{"formula": "Na2LiRh3O6", "sg": "C2/m, No. 12", "xc": "r2SCAN", "volume [Å³/atom]": 10}
{"formula": "Ca3Hg2I6", "sg": "R-3m", "xc": "optB86b-vdW", "volume [Å³/atom]": 40}